DFT results

r2SCAN+rVV10 run on PdCoO2(01-12) (R-3m)/InGaAs2(100) (P-4m2) [zincblende (110)] junction finished: shortest film–substrate distance = 2.42 angstrom, interfacial dipole = 0.489 eV
r2SCAN+rVV10 run on P6222 NbGe2(10-10) on P-4m2 AlGaAs2(100) [zincblende (110)] finished: shortest film–substrate distance = 2.44 angstrom, interfacial dipole = -0.73 eV
r2SCAN+rVV10 run on NbIr3(110) (Pm-3m)/InGaSb2(100) (P-4m2) [zincblende (110)] junction finished: shortest film–substrate distance = 2.46 angstrom, interfacial dipole = -0.15 eV
r2SCAN+rVV10 run on YB4(100) (P4/mbm)/Bi2O2S(021) (Pnnm) junction finished: shortest film–substrate distance = 1.42 angstrom
r2SCAN+rVV10 run on CuAu3(110) (Pm-3m)/ZnSe(110) (F-43m) junction finished: shortest film–substrate distance = 2.32 angstrom, interfacial dipole = -0.171 eV
r2SCAN+rVV10 run on Cu(111) (Fm-3m)/Ga2Se3(010) (Cc) junction, fit 2 finished: shortest film–substrate distance = 2.38 angstrom, interfacial dipole = 0.338 eV
r2SCAN+rVV10 run on CrB(010) (Cmcm)/BaI2(100) (Pnma) junction finished: shortest film–substrate distance = 2.65 angstrom, interfacial dipole = -0.41 eV
r2SCAN+rVV10 run on TaN(100) (Fm-3m)/MgSe2(100) (Pa-3) junction finished: shortest film–substrate distance = 2.66 angstrom, interfacial dipole = -2.19 eV
r2SCAN+rVV10 run on HfSi2(010) (Cmcm)/Lu2WO6(101) (P2/c) junction finished: shortest film–substrate distance = 1.96 angstrom, interfacial dipole = -0.265 eV
r2SCAN+rVV10 run on NbTe2(20-1) (C2/m)/Ca2Ge(001) (Pnma) junction finished: shortest film–substrate distance = 2.76 angstrom, interfacial dipole = 2.27 eV
r2SCAN+rVV10 run on LaRh(001) (Cmcm)/SrZnF4(001) (I4_1/a) junction finished: shortest film–substrate distance = 2.40 angstrom, interfacial dipole = -1.02 eV
r2SCAN+rVV10 run on Bi2Te2Se(0001) (R-3m)/Si(111) (Fd-3m) junction, fit 3 finished: shortest film–substrate distance = 2.62 angstrom